[r2SCAN] CdHg6SeTe4S2 (Cm): unit cell volume (Z = 2) = 884.7 Å³
[r2SCAN] Cd2Zn4TeSSe4 (P1): unit cell volume (12 atoms) = 299.5 Å³
[r2SCAN+D3(BJ)-ATM] Nb6WPd (I4/mmm): unit cell volume (16 atoms) = 275.1 Å³
[MACE-MPA-0 (machine-learned potential)] δ′-NbN (P63/mmc): unit cell volume (Z = 2) = 43.58 Å³
[SevenNet-l3i5 (machine-learned potential)] Ga5AlN5As (Cm): unit cell volume (Z = 2) = 314.9 Å³
[MACE-MPA-0 (machine-learned potential)] Pb2OS (R-3m): unit cell volume (hexagonal axes) = 266.7 Å³, number of formula units Z = 3, volume per atom = 22.23 Å³
[r2SCAN] ZrNbIr10 (C2/m): unit cell volume (Z = 2) = 357.2 Å³
[CHGNet 0.3.0 (machine-learned potential)] rhombohedral barium bismuthate: unit cell volume (hexagonal axes) = 516.4 Å³, number of formula units Z = 6
[PBEsol] CuAl2-type iron digermanide: unit cell volume (Z = 4) = 164.6 Å³
[r2SCAN+rVV10] C7H5FN2S (P21/c): unit cell volume (Z = 4) = 659.2 Å³
[r2SCAN+rVV10] CuTeSCl (P21/c): unit cell volume (16 atoms) = 382.7 Å³
[vdW-DF2] Pb4BiSbBr2 (P2/m): unit cell volume = 307.5 Å³, number of atoms in the cell = 8, volume per atom = 38.43 Å³
[r2SCAN] Hf3P2N2 (R-3m): unit cell volume (hexagonal axes, Z = 3) = 327.4 Å³
[PET-OMat-S (machine-learned potential)] Nb2Ru3 (I4/mmm): unit cell volume = 159.7 Å³, number of atoms in the cell = 10
[r2SCAN] As2TlO4F (C2/m) (remark: doubtful: it relaxed to a cell whose proportions differ from the given one's by over 8%): unit cell volume (16 atoms) = 208.7 Å³
[LDA] V3PtN (Pm-3m): unit cell volume (Z = 1) = 57.52 Å³
[HSE03] TaGeSi (Fdd2): unit cell volume (Z = 8) = 369.7 Å³
[r2SCAN] NaTiSe2 (R-3m): unit cell volume (hexagonal axes) = 254.5 Å³, number of atoms in the cell = 12
[r2SCAN] TaAg6Al2 (P4/nmm): unit cell volume = 303.8 Å³, number of formula units Z = 2
[PET-MAD-S 1.6 (machine-learned potential)] Mg6In8Ga (R-3): unit cell volume (hexagonal axes, Z = 3) = 1056 Å³
[optB86b-vdW] ZrCl (R-3m): unit cell volume (hexagonal axes) = 269.2 Å³, number of atoms in the cell = 12
[PBEsol] Zr3CoC3 (Pmmm): unit cell volume (Z = 2) = 178.9 Å³
[LDA] BaAgNaSe2 (Cmme): unit cell volume (20 atoms) = 503.2 Å³
[CHGNet 0.3.0 (machine-learned potential)] ordered PbZr0.5Ti0.5O3 (P4mm): unit cell volume (10 atoms) = 145.7 Å³
[PBE+U] Na2BaV4O12 (P4/mmm): unit cell volume = 376.0 Å³, number of atoms in the cell = 19, volume per atom = 19.79 Å³
[PET-MAD-S 1.6 (machine-learned potential)] silver gallium diselenide (P-4m2): unit cell volume = 99.24 Å³, number of atoms in the cell = 4
[optB88-vdW] PbHgS2 (R3m): unit cell volume (hexagonal axes) = 380.5 Å³, number of atoms in the cell = 12, volume per atom = 31.71 Å³
[PBEsol] NbV4Co (F-43m): unit cell volume = 327.1 Å³, number of atoms in the cell = 24
[PBE0] matlockite-type BaClF (P4/nmm): unit cell volume = 141.4 Å³, number of formula units Z = 2
[r2SCAN+U+rVV10] IrVI6 (P-31m): unit cell volume (Z = 1) = 276.3 Å³, volume per atom = 34.54 Å³
[Hartree-Fock] CaTi2O5 (C2): unit cell volume = 575.4 Å³, number of atoms in the cell = 48
[HSE06] Nb4Ir (I4/m): unit cell volume (Z = 2) = 169.2 Å³